Task: estimate the LDA result for monoclinic MgSSeZn (Pm).
Answer: volume of the conventional unit cell (8 atoms) 173.4 Å³

Q: What does SCAN+rVV10 give for orthorhombic Hg<sub>2</sub>MgS<sub>5</sub>Zn<sub>2</sub> (Imm2)?
A: The volume of the conventional unit cell is 443.6 Å³ and the number of atoms in the cell is 20.

Q: What does PBEsol give for Sc5YN6 (C2/m)?
A: The volume of the conventional unit cell (24 atoms) is 280.2 Å³ and the volume per atom is 11.67 Å³.

Q: What does LDA give for Pd2Te (P63/mmc)?
A: The volume of the conventional unit cell (Z = 2) is 110.1 Å³ and the volume per atom is 18.35 Å³.

Q: What does PBEsol give for monoclinic Si<sub>6</sub>TaWZr (P2)?
A: The volume of the conventional unit cell (9 atoms) is 130.8 Å³ and the volume per atom is 14.53 Å³.

Q: What does PBE give for cubic Li<sub>8</sub>O<sub>3</sub>S (Pm-3m)?
A: The volume of the conventional unit cell (Z = 1) is 119.9 Å³.

Q: What does HSE06 give for cubic Ba<sub>2</sub>Sb (Fm-3m)?
A: The volume of the conventional unit cell is 558.1 Å³ and the number of atoms in the cell is 12.

Task: estimate the Stillinger-Weber (force field) result for CdHgSSe (R3m).
Answer: volume of the conventional unit cell (hexagonal axes, 12 atoms) 316.4 Å³

Q: What does PET-OMat-S (machine-learned potential) give for rhombohedral Co<sub>4</sub>In<sub>2</sub>NiRu (R-3m)?
A: The volume of the conventional unit cell (hexagonal axes, 24 atoms) is 325.8 Å³.

Q: What does r2SCAN give for orthorhombic AlAsGaIn<sub>2</sub>P<sub>3</sub> (Pmm2)?
A: The volume of the conventional unit cell is 188.3 Å³ and the number of formula units Z is 1.

Task: estimate the PET-MAD-S 1.6 (machine-learned potential) result for B2 RuTi (Pm-3m).
Answer: volume of the conventional unit cell 29.03 Å³, number of atoms in the cell 2 and volume per atom 14.52 Å³

Task: estimate the r2SCAN result for monoclinic AlCs<sub>3</sub>O<sub>3</sub> (C2/m).
Answer: volume of the conventional unit cell (28 atoms) 638.7 Å³ and volume per atom 22.81 Å³

Task: estimate the HSE06 result for triclinic Cd<sub>16</sub>Ga<sub>15</sub>N<sub>16</sub>O<sub>16</sub>Sb (P1).
Answer: volume of the conventional unit cell 873.0 Å³ and number of atoms in the cell 64

Task: estimate the PBE result for hexagonal CoSb<sub>3</sub>Sc<sub>5</sub> (P6<sub>3</sub>/mcm).
Answer: volume of the conventional unit cell 381.1 Å³ and number of formula units Z 2

Task: estimate the r2SCAN result for trigonal C<sub>2</sub>K<sub>2</sub>Pt (P-3m1).
Answer: volume of the conventional unit cell (5 atoms) 118.4 Å³ and volume per atom 23.67 Å³

Q: What does PBE give for cubic CaO<sub>8</sub>Pt<sub>6</sub>Sr (Pm-3)?
A: The volume of the conventional unit cell is 204.0 Å³ and the number of atoms in the cell is 16.